Simulation summary

r2SCAN+rVV10 gives Ca1 Pu2 Rb3 S6 [C2/m] a magnetization M of 0.8 μB/atom.
r2SCAN+rVV10 gives Sb3 Sn1 [Pmm2] a N(EF) with SOC of 0.44 per eV per atom.
DFT (r2SCAN) predicts that Bi2 K4 O5 [P-1] has a formation energy from the elements of -1.5 eV atom⁻¹.
DFT (r2SCAN) predicts that Cu1 In1 Pt2 [P4/mmm] has a free-carrier plasma frequency of 5.01 eV, an rms band velocity at the Fermi level of 7.64 ×10⁵ m/s, a ρ·λ of 15.9 ×10⁻¹⁶ Ω m², a minimum unscreened plasma frequency of 4.44 eV, a maximum plasma frequency of 6.00 eV and a ρλ product along the best axis of 11.9 ×10⁻¹⁶ Ω m².